Computed values

revPBE+D3 run on ZnCdBe2Se4 (Cm, monoclinic) finished: cell volume V = 329.3 Å³, number of formula units Z = 2
DFT (PBEsol) run on Ga5W2 (P4/mbm, tetragonal) finished: cell volume V (Z = 2) = 222.7 Å³
GFN1-xTB (tight binding) run on boron arsenide (BAs) (P63/mmc, hexagonal) (remark: doubtful: it relaxed to a cell whose proportions differ from the given one's by over 8%) finished: cell volume V (4 atoms) = 46.08 Å³
r2SCAN+rVV10 run on Sc4Se3S2 (R-3m, rhombohedral) finished: cell volume V (hexagonal axes, Z = 3) = 572.4 Å³, volume per atom = 21.20 Å³
vdW-DF3-opt2 run on copper iron selenide (CuFeSe2) (P-42m, tetragonal) finished: cell volume V (Z = 2) = 161.5 Å³, volume per atom = 20.19 Å³
PET-OMAD-S (machine-learned potential) run on CSi5 (P3m1) finished: cell volume V (Z = 1) = 99.04 Å³, volume per atom = 16.51 Å³
DFT (r2SCAN) run on Os2GeSi2 (Pbcn) finished: cell volume V (Z = 8) = 578.8 Å³, volume per atom = 14.47 Å³
optPBE-vdW run on IrZr6Se2 (P-62m, hexagonal) finished: cell volume V = 183.4 Å³, number of atoms in the cell = 9